* CoNi5 (P4/mmm, No. 123), +1.5% biaxial strain in the (001) plane: HSE06 magnetic moment 1.01 μB per atom
* Ni9CuSi2 (P4/mmm, No. 123): r2SCAN magnetic moment 0.24 μB per atom
* Ac6OsO12 (R-3, No. 148): r2SCAN (remark: the magnetic order is undecided) magnetic moment 0.11 μB per atom
* Ba4CoFeN4 (P63/m): r2SCAN magnetic moment 0.02 μB per atom
* Ag6SnBi (Pmm2, No. 25): r2SCAN magnetic moment 0.00 μB per atom
* Ti6AlSb (Pm-3, No. 200): PBEsol magnetic moment 0.00 μB per atom
* Ba2NpO5 (C2/c, No. 15): r2SCAN+U magnetic moment 0.00 μB per atom
* TaNb5Sn2 (P4/mmm): r2SCAN magnetic moment 0.00 μB per atom
* In7Si2 (P4/mmm): r2SCAN magnetic moment 0.00 μB per atom
* Ga2B (P-1, No. 2): r2SCAN magnetic moment 0.00 μB per atom
* La2Fe (Pnma, No. 62): r2SCAN magnetic moment 0.00 μB per atom
* SrTcF6 (R-3m, No. 166): r2SCAN magnetic moment 0.38 μB per atom